{"formula": "CoIrRuW", "sg": "Pmmm, no. 47", "xc": "r2SCAN meta-GGA", "conventional cell volume [Å³]": 53.65, "number of atoms in the cell": 4, "volume per atom [Å³]": 13.41}
{"formula": "Sn₂AgCo", "sg": "P3̄m1, no. 164", "xc": "TM", "remark": "doubtful: the cell isn't fully relaxed", "unit cell volume [Å³]": 76.28, "number of atoms in the cell": 4, "volume per atom [Å³]": 19.07}
{"formula": "ULi₂At₆", "sg": "P3̄1m, no. 162", "xc": "r2SCAN+rVV10", "unit-cell volume [Å³]": 350.0, "number of formula units Z": 1}
{"formula": "Al₂RhNi", "sg": "P4/mmm, no. 123", "xc": "DFT (PBE)", "unit-cell volume [Å³]": 52.07, "number of atoms in the cell": 4, "volume per atom [Å³]": 13.02}
{"formula": "V₃Mn₂O₈", "sg": "C2/m, no. 12", "xc": "r2SCAN+U", "volume of the unit cell [Å³]": 286.5, "number of atoms in the cell": 26}
{"formula": "MnZrSr₂O₆", "sg": "P4/mmm, no. 123", "xc": "DFT (PBE)", "remark": "not the ground state", "cell volume V (10 atoms) [Å³]": 128.1, "volume per atom [Å³]": 12.81}
{"formula": "Mn3Pt7", "sg": "C2/m", "xc": "r2SCAN meta-GGA", "conventional cell volume (Z = 2) [Å³]": 299.0, "volume per atom [Å³]": 14.95}
{"formula": "AuUC₂", "sg": "P4/nmm, no. 129", "xc": "r2SCAN meta-GGA", "remark": "doubtful", "unit cell volume (8 atoms) [Å³]": 126.6}
{"formula": "GaGe₂As", "sg": "I4̄2d, no. 122", "xc": "r2SCAN+rVV10", "unit cell volume (16 atoms) [Å³]": 366.7}
{"formula": "GaAl4N5", "sg": "I4/m", "xc": "PET-OMAD-S (machine-learned potential)", "volume of the conventional unit cell (20 atoms) [Å³]": 170.4, "volume per atom [Å³]": 8.522}
{"formula": "W₂TaMo", "sg": "P4mm, no. 99", "xc": "r2SCAN meta-GGA", "unit cell volume [Å³]": 65.07, "number of atoms in the cell": 4, "volume per atom [Å³]": 16.27}
{"formula": "WTi", "sg": "Cmmm, no. 65", "xc": "DFT (PBE)", "volume of the unit cell (4 atoms) [Å³]": 64.67}
{"formula": "Pd₄SrGe", "sg": "C2/m, no. 12", "xc": "r2SCAN meta-GGA", "unit cell volume [Å³]": 456.2, "number of atoms in the cell": 24, "volume per atom [Å³]": 19.01}
{"formula": "Ta5Co", "sg": "P4/mmm", "xc": "r2SCAN+rVV10", "conventional cell volume [Å³]": 99.25, "number of formula units Z": 1}
{"formula": "SrAu2PdGe", "sg": "Imm2", "xc": "r2SCAN+SOC", "cell volume (10 atoms) [Å³]": 209.0}
{"formula": "SiC", "sg": "R3̄m, no. 166", "xc": "r2SCAN meta-GGA", "conventional cell volume (hexagonal axes) [Å³]": 131.4, "number of atoms in the cell": 12}
{"formula": "Cu₂Ba₃Te₄", "sg": "I4̄2d, no. 122", "xc": "DFT (PBE)", "cell volume V (Z = 4) [Å³]": 1150}
{"formula": "LiAlTe2", "sg": "P-4m2", "xc": "r2SCAN+rVV10", "unit cell volume (Z = 1) [Å³]": 117.2}
{"formula": "MoNb₂Te₄", "sg": "P3̄, no. 147", "xc": "r2SCAN+rVV10", "unit cell volume [Å³]": 1068, "number of formula units Z": 6, "volume per atom [Å³]": 25.44}
{"formula": "Bi₈Te", "sg": "Pnma, no. 62", "xc": "r2SCAN+rVV10", "conventional cell volume [Å³]": 1262, "number of formula units Z": 4}
{"formula": "AlNiNb", "sg": "F4̄3m, no. 216", "xc": "r2SCAN meta-GGA", "unit cell volume [Å³]": 189.7, "number of atoms in the cell": 12}
{"formula": "SnAg₂Se₃", "sg": "Cc, no. 9", "xc": "r2SCAN meta-GGA", "cell volume [Å³]": 644.2, "number of formula units Z": 4}
{"formula": "Ir₂YB₂C", "sg": "I4/mmm, no. 139", "xc": "r2SCAN meta-GGA", "cell volume V [Å³]": 150.0, "number of formula units Z": 2}
{"formula": "AlAgTe₂", "sg": "I4̄2d, no. 122", "xc": "DFT-LDA", "unit cell volume (16 atoms) [Å³]": 461.5}
{"formula": "AlGa₂YN₄", "sg": "P2/m, no. 10", "xc": "PET-OMAD-S (machine-learned potential)", "volume of the unit cell (Z = 1) [Å³]": 83.72, "volume per atom [Å³]": 10.46}
{"formula": "GdCsS₂", "sg": "P6₃/mmc, no. 194", "xc": "r2SCAN+rVV10", "conventional cell volume (Z = 2) [Å³]": 233.8}
{"formula": "Cd₂Ba₂As₂Se", "sg": "R3̄m, no. 166", "xc": "DFT (PBE)", "cell volume (hexagonal axes) [Å³]": 643.0, "number of atoms in the cell": 21}
{"formula": "Rh4AuMg3", "sg": "P4/mmm", "xc": "DFT (PBEsol)", "conventional cell volume [Å³]": 118.4, "number of atoms in the cell": 8}
{"formula": "SnFeRu₂", "sg": "Fm3̄m, no. 225", "xc": "DFT (PBEsol)", "unit cell volume (Z = 4) [Å³]": 232.4}
{"formula": "Ho₄Ba₃O₉", "sg": "R32, no. 155", "xc": "r2SCAN meta-GGA", "unit cell volume (hexagonal axes) [Å³]": 805.9, "number of formula units Z": 3}
{"formula": "rocksalt ZrN", "sg": "Fm3̄m, no. 225", "xc": "DFT (PBEsol)", "conventional cell volume [Å³]": 94.32, "number of formula units Z": 4, "volume per atom [Å³]": 11.79}
{"formula": "hcp Ar", "sg": "P63/mmc", "xc": "DFT-LDA", "unit-cell volume [Å³]": 58.59, "number of atoms in the cell": 2}